First-principles data

LDA run on Ag2Cu2InSn (I4mm) finished: conventional cell volume = 206.6 Å³, number of atoms in the cell = 12
HSE06 run on AgCuZnSiSe4 (I-4) finished: unit cell volume (Z = 2) = 367.1 Å³, volume per atom = 22.94 Å³